We ran PBE+D3(BJ) on MnBi$_2$Se$_2$Te$_2$ (space group R3m, No. 160) (remark: another spin order may be lower) and found that its total spin moment per formula unit is 5.00 μB.

We ran TM on VW$_3$Se$_5$Te$_3$ (space group P3m1, No. 156) (remark: another spin order may be lower) and found that its total spin moment is 1.06 μB/formula unit.

We ran r²SCAN on NaRa2PuO6 (space group Fm-3m) and found that its total spin moment is 0.00 μB per formula unit.

When Ag2HfIrO5 (space group P1, No. 1) is calculated with r²SCAN (remark: the magnetic order is undecided), the net magnetic moment is 0.42 μB/formula unit.

When K$_2$Fe$_2$TiO$_6$ (space group C222$_1$, No. 20) is calculated with r²SCAN, the magnetic moment per formula unit is 0.00 μB.

When Ca2MgCuSb4 (space group P-4m2) is calculated with PBEsol, the magnetic moment is 0.00 μB per formula unit.

We ran PBEsol on CrTa$_2$CN$_2$ (space group I4/mmm, No. 139) (remark: another spin order may be lower) and found that its total spin moment is 1.72 μB/formula unit.

When RbCrSnSe$_4$ (space group Pm, No. 6) is calculated with r2SCAN+rVV10, the net magnetic moment is 0.00 μB per formula unit.

We ran r2SCAN+rVV10 on SiC$_3$ (space group Pnnm, No. 58) and found that its total magnetic moment per formula unit is 0.00 μB.

When Sr2Ni5Cu12 (space group R-3m) is calculated with r²SCAN, the net moment is 1.03 μB/formula unit.

When FeRhAl$_2$ (space group P4/mmm, No. 123) is calculated with r²SCAN, the net magnetic moment is 0.39 μB per formula unit.

We ran HSE06 on MnIrCoAl (space group P4/nmm, No. 129) (remark: another spin order may be lower) and found that its total spin moment is 5.19 μB/formula unit.

When RhCo3Ni2 (space group Pm) is calculated with r2SCAN+rVV10 (remark: another spin order may be lower), the total magnetic moment is 8.05 μB per formula unit.

When Ta$_2$TiVO$_8$ (space group Cmmm, No. 65) is calculated with HSE06 (remark: another spin order may be lower), the magnetic moment is 3.0 μB per formula unit.

When Cu2CdSiO4 (space group I-42m) is calculated with r²SCAN, the magnetic moment is 0.00 μB per formula unit.

We ran r²SCAN on Sc3AlB (space group Pm-3m) and found that its net magnetic moment is 0.00 μB/formula unit.

We ran PBE on SrMoO$_4$ (strontium molybdate) (space group I4$_1$/amd, No. 141) and found that its magnetic moment is 0.00 μB per formula unit.

When InNbO3 (space group I41md) is calculated with r²SCAN, the magnetic moment per formula unit is 0.00 μB.

When orthorhombic YMnO3 (space group Pnma) is calculated with r2SCAN+U, the total spin moment is 4.0 μB per formula unit.

We ran HSE06 on CsSbO(OH)$_2$ (space group P2$_1$/m, No. 11) and found that its magnetic moment per formula unit is 0.00 μB.

When VSTe (space group P3m1, No. 156) is calculated with rVV10+SOC (remark: other calculations of this phase find no net moment), the total magnetic moment is 1.15 μB per formula unit.

When Na$_2$NiF$_4$ (space group P2$_1$/c, No. 14) is calculated with r2SCAN+U, the magnetic moment is 0.00 μB/formula unit.

When CsCaBi (space group Cmcm, No. 63) is calculated with r2SCAN+rVV10, the net magnetic moment is 0.00 μB per formula unit.

We ran HSE06 on TiNbCoSi$_2$ (space group I$\bar{4}$m2, No. 119) (remark: another spin order may be lower) and found that its total magnetic moment is 2.61 μB/formula unit.

We ran r2SCAN+rVV10 on Cu$_2$Zn$_3$S$_4$ (space group P2$_1$, No. 4) and found that its total magnetic moment is 0.00 μB per formula unit.

When Pb$_4$LuNb$_3$O$_{13}$ (space group P1, No. 1) is calculated with r²SCAN, the magnetic moment is 0.00 μB/formula unit.

We ran r²SCAN on Nd$_2$Ru$_3$Si$_3$ (space group P4/nmm, No. 129) (remark: 4f moments left out) and found that its magnetic moment is 0.00 μB/formula unit.

We ran r²SCAN on Pt$_{16}$Sn$_{16}$S$_{15}$ (space group R3, No. 146) and found that its total magnetic moment is 0.00 μB per formula unit.

When YAlTe (space group P$\bar{3}$m1, No. 164) is calculated with r²SCAN, the total magnetic moment is 0.00 μB per formula unit.

We ran PBEsol on Pb$_2$CaFeO$_4$ (space group Pmmm, No. 47) (remark: another spin order may be lower) and found that its magnetic moment per formula unit is 3.28 μB.

When K$_2$TlCl$_3$ (space group Cmmm, No. 65) is calculated with r2SCAN+rVV10, the total magnetic moment is 0.00 μB per formula unit.

When Zr$_4$CoNi (space group I422, No. 97) is calculated with r²SCAN, the total spin moment per formula unit is 0.00 μB.